We ran r²SCAN on In3GaP4 (Pmn21, #31) and found that its density is 4.60 g/cm³, its energy above competing phases is 14 meV/atom and its cohesive energy is 3.35 eV/atom.

We ran PBE on TbMnSi2 (Cmcm, #63) and found that its density is 6.63 g/cm³, its energy above competing phases is 7 meV/atom and its states at Fermi level is 0.30 per eV per atom.

When LiAgCl4 (C2/m) is calculated with r²SCAN, the density is 3.09 g/cm³, the energy above competing phases is 56 meV/atom and the cohesive energy is 2.52 eV/atom.

When ScRhPdSb (F-43m, #216) is calculated with r²SCAN, the density is 9.14 g/cm³, the cohesive energy is 4.85 eV/atom and the states at Fermi level is 0.51 per eV per atom.

When SbCl5·H2O (P1) is calculated with r2SCAN+D4, the density is 2.45 g/cm³.

We ran r²SCAN on KCo4Se4 (I4/mmm) and found that its density is 5.24 g/cm³, its cohesive energy is 3.75 eV/atom and its states at Fermi level is 0.33 per eV per atom.

We ran r²SCAN on ScHfNb2C4 (R3m, #160) and found that its density is 8.01 g/cm³, its cohesive energy is 7.49 eV/atom and its states at Fermi level is 0.27 per eV per atom.

When LiCu2VO4 (I-42m, #121) is calculated with r²SCAN, the density is 4.66 g/cm³, the energy above competing phases is 27 meV/atom and the cohesive energy is 4.93 eV/atom.

When MgBe2As2 (P-3m1, #164) is calculated with r²SCAN, the density is 4.02 g/cm³, the energy above competing phases is -64 meV/atom and the cohesive energy is 3.45 eV/atom.

We ran r²SCAN on Y5Pt2Bi (I4/mcm, #140) and found that its density is 8.26 g/cm³, its energy above competing phases is 5 meV/atom, its cohesive energy is 5.31 eV/atom and its states at Fermi level is 0.80 per eV per atom.

When oxygen (O) (Aea2, #41) is calculated with r2SCAN+D4, the density is 1.80 g/cm³ and the energy above competing phases is 596 meV/atom. Experiment gives O2 (solid, Pm-3n) a density of 1.359 g/cm³ (54.36 K, solid at melting point).

We ran PBE on Y3Pt4Al4 (Immm, #71) and found that its density is 9.07 g/cm³, its energy above competing phases is 4 meV/atom, its cohesive energy is 5.53 eV/atom and its states at Fermi level is 0.64 per eV per atom.